Simulation summary

Within r²SCAN, La2Ru5Ga9 (space group I4/mmm) is found to have a mean atomic volume of 16.6 Å^3/atom.